## InAl4NAs4 (R3m)
r2SCAN results
cell volume V (hexagonal axes, 30 atoms): 636.6 Å³

## LaAl2Ge2 (P-3m1)
PBEsol results
unit cell volume: 110.6 Å³
number of atoms in the cell: 5

## TiTcPtAl (F-43m)
WC results
unit cell volume: 228.0 Å³
number of atoms in the cell: 16

## LaAuGa4 (P21/m)
r2SCAN results
conventional cell volume: 241.7 Å³
number of atoms in the cell: 12
volume per atom: 20.14 Å³